* TlMn2S4 (space group P2/m): HSEsol (remark: the magnetic order is undecided) magnetic moment per formula unit 7.0 μB